DFT (r2SCAN) predicts that YSc2AuO (P4/mmm, No. 123) has an interband ε2 (0.5 eV) of 32, an interband ε2 (0.75 eV) of 26, an interband ε2 (1 eV) of 20, an interband ε2 (1.25 eV) of 18, an interband ε2 (1.5 eV) of 21 and an interband ε2 (2 eV) of 18.
DFT (r2SCAN) gives Ba2Ir2In3Sn (Cm, No. 8) an interband ε2 (0.5 eV) of 52, an interband ε2 (0.75 eV) of 43, an interband ε2 (1 eV) of 32, an interband ε2 (1.25 eV) of 24, an interband ε2 (1.5 eV) of 21 and an interband ε2 (2 eV) of 12.
DFT (r2SCAN) predicts that Ca2Pd3GaSi4 (P-4m2, No. 115) has an interband ε2 (3 eV) of 9.7 and an interband ε2 (5 eV) of 7.1.
DFT (r2SCAN) predicts that La2Au6Al3 (R-3c) has an interband ε2 (0.5 eV) of 99, an interband ε2 (0.75 eV) of 68, an interband ε2 (1 eV) of 43, an interband ε2 (1.25 eV) of 30, an interband ε2 (1.5 eV) of 24 and an interband ε2 (2 eV) of 17.
DFT (r2SCAN) predicts that SrGaAl (P4/nmm) has an interband ε2 (0.5 eV) of 14, an interband ε2 (0.75 eV) of 11, an interband ε2 (1 eV) of 7.7, an interband ε2 (1.25 eV) of 15, an interband ε2 (1.5 eV) of 25 and an interband ε2 (2 eV) of 32.
r²SCAN+rVV10 gives ScHf3Te8 (R-3m, No. 166) an interband ε2 (0.5 eV) of 15, an interband ε2 (0.75 eV) of 5.4, an interband ε2 (1 eV) of 2.5, an interband ε2 (1.25 eV) of 2.4, an interband ε2 (1.5 eV) of 14 and an interband ε2 (2 eV) of 12.
r²SCAN+rVV10 predicts that Ni2CuBi4 (Cmcm) has an interband ε2 (0.5 eV) of 45, an interband ε2 (0.75 eV) of 31, an interband ε2 (1 eV) of 31, an interband ε2 (1.25 eV) of 30, an interband ε2 (1.5 eV) of 26 and an interband ε2 (2 eV) of 20.
DFT (r2SCAN) gives NiRh2Sn4 (R-3m, No. 166) an interband ε2 (3 eV) of 15 and an interband ε2 (5 eV) of 9.2.
DFT (r2SCAN) predicts that HfPt2Al3 (Pmc21, No. 26) has an interband ε2 (3 eV) of 12 and an interband ε2 (5 eV) of 8.0.
DFT (r2SCAN) gives La4PdZn3 (P4/mmm) an interband ε2 (0.5 eV) of 62, an interband ε2 (0.75 eV) of 53, an interband ε2 (1 eV) of 36, an interband ε2 (1.25 eV) of 25, an interband ε2 (1.5 eV) of 23 and an interband ε2 (2 eV) of 18.
DFT (r2SCAN) predicts that BaAl2Ge2 (Pnma, No. 62) has an interband ε2 (0.5 eV) of 3.5, an interband ε2 (0.75 eV) of 2.7, an interband ε2 (1 eV) of 3.5, an interband ε2 (1.25 eV) of 5.1, an interband ε2 (1.5 eV) of 7.4 and an interband ε2 (2 eV) of 18.
DFT (r2SCAN) predicts that La2PtAl3 (P63/mmc, No. 194) has an interband ε2 (0.5 eV) of 57, an interband ε2 (0.75 eV) of 49, an interband ε2 (1 eV) of 34, an interband ε2 (1.25 eV) of 30, an interband ε2 (1.5 eV) of 23 and an interband ε2 (2 eV) of 25.
DFT (r2SCAN) gives Nb2FePd (P4/mmm, No. 123) an interband ε2 (0.5 eV) of 74, an interband ε2 (0.75 eV) of 76, an interband ε2 (1 eV) of 62, an interband ε2 (1.25 eV) of 48, an interband ε2 (1.5 eV) of 34 and an interband ε2 (2 eV) of 21.
DFT (r2SCAN) predicts that YZrGa (I4/mmm, No. 139) has an interband ε2 (3 eV) of 12 and an interband ε2 (5 eV) of 7.3.
DFT (r2SCAN) predicts that Y4Rh9Ga5 (R-3m) has an interband ε2 (3 eV) of 9.4 and an interband ε2 (5 eV) of 7.7.
r²SCAN+rVV10 gives La3GaN (Imma, No. 74) an interband ε2 (3 eV) of 8.1 and an interband ε2 (5 eV) of 7.5.